First-principles data

| Formula | Space group | Theory | Remark | Binding energy of the lowest singlet exciton on G0W0's levels [eV] |
|---|---|---|---|---|
| HgZn2S3 | Fdd2 | the Wannier-Mott model (on r²SCAN's masses and permittivity) | by the Wannier-Mott model | 0.0351 |